DFT results

At the r2SCAN+rVV10 level, bismuth antimonide (BiSb) in R-3m shows a CIE 1976 lightness of 90, a CIELAB a* of -3, a b* of -3 and a CIELAB chroma of 4. At the r2SCAN meta-GGA level, C3InZr4 in P6_3/mmc shows a CIE 1976 lightness of 75, a CIELAB a* of 0.00, a b* of 5 and a CIELAB chroma of 5. At the r2SCAN meta-GGA level, AsNi2 in P4/nmm shows a CIE 1976 lightness of 77, a CIELAB a* of 1, a b* of 6 and a CIELAB chroma of 6. At the r2SCAN meta-GGA level, CGaSc2V in P4/mmm shows a CIE 1976 lightness of 76, a CIELAB a* of -1, a b* of 0.00 and a CIELAB chroma of 1. At the r2SCAN meta-GGA level, Sc4RuAl3 in P4/mmm shows a CIE 1976 lightness of 80, a CIELAB a* of 1, a b* of 4 and a CIELAB chroma of 4. At the r2SCAN meta-GGA level, CaPdZn in P-62m shows a CIE 1976 lightness of 86, a CIELAB a* of 0.00, a b* of 14 and a CIELAB chroma of 14. At the r2SCAN meta-GGA level, Ga2Ir2Ti in Pmmn shows a CIE 1976 lightness of 77, a CIELAB a* of 1, a b* of 2 and a CIELAB chroma of 3. According to r2SCAN meta-GGA, Ni3P3Sr in Pm-3n has a CIE 1976 lightness of 86, a CIELAB a* of 1, a b* of 11 and a CIELAB chroma of 11. At the r2SCAN meta-GGA level, B4Ir2Rh3Sr2 in Fmmm shows a CIE 1976 lightness of 75, a CIELAB a* of 1, a b* of 5 and a CIELAB chroma of 6. At the r2SCAN meta-GGA level, NiSn in P63/mmc shows a CIE 1976 lightness of 79, a CIELAB a* of -4, a b* of 7 and a CIELAB chroma of 8. According to r2SCAN meta-GGA, Cu9In2La3 in Immm has a CIE 1976 lightness of 81, a CIELAB a* of 0.00, a b* of 6 and a CIELAB chroma of 6. At the r2SCAN meta-GGA level, LaNi2Zn3 in P6/mmm shows a CIE 1976 lightness of 77, a CIELAB a* of 1, a b* of -1 and a CIELAB chroma of 2. According to r2SCAN meta-GGA, Ag5GaPd2 in Pbam has a CIE 1976 lightness of 84, a CIELAB a* of 5, a b* of 11 and a CIELAB chroma of 12. According to r2SCAN meta-GGA, AgHf2Mn in P4/mmm has a CIE 1976 lightness of 76, a CIELAB a* of -2, a b* of 0.00 and a CIELAB chroma of 2. According to r2SCAN meta-GGA, Zr3Ta2Ge3 in P63/mcm has a CIE 1976 lightness of 78, a CIELAB a* of 0.00, a b* of 3 and a CIELAB chroma of 3. According to r2SCAN+rVV10, In2Te6Zr3 in C2/m has a CIE 1976 lightness of 66, a CIELAB a* of 3, a b* of 1 and a CIELAB chroma of 3.